Calculated properties

r²SCAN gives CoPu3 [Cmcm, orthorhombic] (remark: metallic, and in good metals electrons carry most of the heat) a bulk modulus divided by modulus of rigidity of 2.05, a longitudinal acoustic velocity of 2.32 km/s, a transverse elastic wave velocity v_t of 1.26 km/s, a v_m of 1.41 km/s, a Θ_D of 146 K and a κ_min of 0.33 W/(m·K).

r²SCAN+rVV10 predicts that tetraarsenic tetrasulfide (110) [C2/c, monoclinic] has a surface ionization potential of 5.75 eV.

PBEsol predicts that Ni2PtCoSi4 [Pm, monoclinic] (-2% uniaxial strain along [100]) has an atomic volume of 12.4 Å³/atom.

revTPSS predicts that Ti6Sc2N [Fm-3m, cubic] (+3% uniaxial strain along [001], other dimensions held) has an average DOS within approximately ±0.2 eV of the Fermi level of 1.442 states/eV per atom.

r²SCAN predicts that neodymium(III) sulfide [Pnma, orthorhombic] (at 300 K) has a lattice thermal conductivity along the a axis within a single 100 nm grain of 1.7 W/(m·K), a phonon thermal conductivity in the b direction inside one 100 nm grain of 2.9 W/(m·K) and an intragranular κ_lat along the c axis (grain size 100 nm) of 1.4 W/(m·K).

r²SCAN+rVV10 shifted to the HSE06 gap predicts that Rb2ZrTe3 [P21/c] has a refractive index at 589 nm nearly parallel to a* of 3.27, a RI at 589 nm (along b) of 3.31 and a refractive index n for 589 nm light polarised at 7° to the c axis of 3.38.

r²SCAN gives GaRu4Mn2Ge [R-3m, rhombohedral] a ħω_p (intraband, unscreened) of 3.10 eV, a minimum unscreened plasma energy over polarizations of 2.28 eV, a lowest volume plasmon energy E_p of 19.95 eV, a solar absorptivity of the opaque material of 44 %, a daylight transmittance of a 10 nm film of 16 % and a hyperbolic spectral bandwidth Δ(ħω) of 0.00 eV.

r²SCAN gives Zr2HfC2 [Immm, orthorhombic] an ε″ (interband, 0.5 eV) of 26, an ε″ (interband, 0.75 eV) of 19, an ε″ (interband, 1 eV) of 17, an ε″ (interband, 1.25 eV) of 15, an ε″ (interband, 1.5 eV) of 15 and an ε″ (interband, 2 eV) of 14.

r²SCAN with HSE06 band edges predicts that the O_As defect in skutterudite cobalt triarsenide [Im-3, cubic] (remark: further charges may be stable) has a number of unpaired electrons in the 0 charge state of 1 and a number of unpaired electrons in the -1 charge state of 2.

PBEsol predicts that MgLu3O [Pm-3m] (+3% biaxial strain in the (111) plane, other dimensions held) has a lowest Γ-point phonon frequency excluding acoustic modes (imaginary reported as negative) of 92.88 1/cm.

AM05 gives A15 vanadium-gallium a net spin moment of 0.16 μB per atom.

r²SCAN+U predicts that AgCu4P3O12 [C2/c, monoclinic] has an E_above_hull of 12 meV per atom and a calculated density of 4.76 g cm⁻³.

r²SCAN gives Y6GaSe5 [C2/m] a stiffness matrix element C11 of 134 GPa, a stiffness matrix element C12 of 39.2 GPa, a stiffness matrix element C13 of 54.0 GPa, a stiffness matrix element C22 of 133 GPa, a stiffness matrix element C23 of 54.3 GPa and a stiffness matrix element C33 of 117 GPa.

r²SCAN+U gives Ca2HfMoO6 [P21/c] an rms atomic displacement of calcium per Cartesian direction at 0 K of 0.049 angstrom, an rms atomic displacement of hafnium per Cartesian direction at 0 K of 0.027 angstrom, an rms atomic displacement of molybdenum per Cartesian direction at 0 K of 0.030 angstrom and an rms atomic displacement of oxygen per Cartesian direction at 0 K of 0.057 angstrom.

r²SCAN predicts that RhCdF5 [C2/c, monoclinic] has an E_above_hull of 51 meV per atom, a cohesive energy E_c of 3.61 eV atom⁻¹ and a calculated density of 5.14 g cm⁻³.

r²SCAN+rVV10 gives the Cu(110)/Re(10-11) interface, lattice match 3 a work of interfacial separation of 3.99 J/m^2, a shortest interfacial contact distance of 2.41 angstrom and an interfacial contact potential of -0.651 eV.